MgNb4O10 [P1] was studied in r²SCAN + spin-orbit coupling (remark: The undoped crystal's own electrons and holes change the coefficient by 10 μV/K or more up to 10¹⁹ per cm³ at 600 K and up to 10²⁰ at 900 K, and the second set's often at heavier doping and lower temperature too. Those values, of which some even have their sign reversed, hang on the gap, and on giving electrons and holes the same relaxation time. r2SCAN usually makes a gap too narrow. HSE06 gives these bands a gap of 1.26 eV), where its undoped Seebeck coefficient (third, 300 K) equals 279 μV/K, its undoped Seebeck coefficient (third, 600 K) equals 83 μV/K and its undoped Seebeck coefficient (third, 900 K) equals -29 μV/K.
Within r²SCAN + spin-orbit coupling, tetragonal ordered Sr0.2Ca0.8Te [I4/mmm, tetragonal] is found to have a undoped Seebeck coefficient (a, 900 K) of -245 μV/K.
Within r²SCAN + spin-orbit coupling, monoclinic Se4Te [Cc, monoclinic] (remark: The undoped crystal's own electrons and holes change the coefficient by 10 μV/K or more up to 10¹⁸ per cm³ at 600 K and up to 10¹⁹ at 900 K, and the second set's often at heavier doping and lower temperature too. Those values hang on the gap, and on giving electrons and holes the same relaxation time. r2SCAN usually makes a gap too narrow. HSE06 gives these bands a gap of 1.09 eV) is found to have a undoped Seebeck coefficient (600 K) of 213 μV/K and a undoped Seebeck coefficient (900 K) of 168 μV/K.
monoclinic BSe3Tl3 [P21/m, monoclinic] was studied in r²SCAN + spin-orbit coupling (remark: The undoped crystal's own electrons and holes change the coefficient by 10 μV/K or more up to 10¹⁸ per cm³ at 900 K, and the second set's often at heavier doping and lower temperature too. Those values hang on the gap, and on giving electrons and holes the same relaxation time. r2SCAN usually makes a gap too narrow. HSE06 gives these bands a gap of 1.10 eV), where its undoped Seebeck coefficient (600 K) equals -85 μV/K and its undoped Seebeck coefficient (900 K) equals -95 μV/K.
Within r²SCAN + spin-orbit coupling, cubic cadmium beryllium telluride Cd3BeTe4 [P-43m, cubic] is found to have a undoped Seebeck coefficient (900 K) of -550 μV/K.
monoclinic barium nickel sulfide BaNi2S4 [P21/m, monoclinic] was studied in r²SCAN + spin-orbit coupling (remark: The undoped crystal's own electrons and holes change the coefficient by 10 μV/K or more up to 10¹⁸ per cm³ at 600 K and up to 10²⁰ at 900 K, and the second set's often at heavier doping and lower temperature too. Those values, of which some even have their sign reversed, hang on the gap, and on giving electrons and holes the same relaxation time. r2SCAN usually makes a gap too narrow. HSE06 gives these bands a gap of 1.95 eV), where its undoped Seebeck coefficient (600 K) equals -375 μV/K and its undoped Seebeck coefficient (900 K) equals -320 μV/K.
Within r²SCAN + spin-orbit coupling, Ruddlesden-Popper Ba3S7Zr2 [I4/mmm, tetragonal] (remark: The undoped crystal's own electrons and holes change the coefficient by 10 μV/K or more up to 10¹⁸ per cm³ at 600 K and up to 10¹⁹ at 900 K, and the second set's often at heavier doping and lower temperature too. Those values, of which some even have their sign reversed, hang on the gap, and on giving electrons and holes the same relaxation time. r2SCAN usually makes a gap too narrow. HSE06 gives these bands a gap of 1.24 eV) is found to have a undoped Seebeck coefficient (a, 600 K) of -604 μV/K, a undoped Seebeck coefficient (a, 900 K) of -412 μV/K, a undoped Seebeck coefficient (c, 600 K) of 897 μV/K and a undoped Seebeck coefficient (c, 900 K) of 675 μV/K.
tetragonal Al3CuP2Se2 [P-4m2, tetragonal] was studied in HSE06 + spin-orbit coupling, where its undoped Seebeck coefficient (a, 900 K) equals -482 μV/K and its undoped Seebeck coefficient (c, 900 K) equals -740 μV/K.